With PBEsol+DMFT, we obtain for CoNi$_7$ (No. 139) a Sommerfeld coefficient of 184.64 mJ/(mol K²).
With PBEsol+DMFT, we obtain for a (100)-oriented VNi$_8$ surface (No. 139) (thickness t = 11.1 Å) a Sommerfeld coefficient of 69.597 mJ/(mol K²).
With PBEsol+DMFT, we obtain for TiTaCr (No. 74) a Sommerfeld coefficient of 7.770 mJ/(mol K²).
With PBEsol+DMFT, we obtain for W4Ru3Co (I4/mmm) (on the lattice of Ta4Ru3Co) a Sommerfeld coefficient of 72.816 mJ/(mol K²).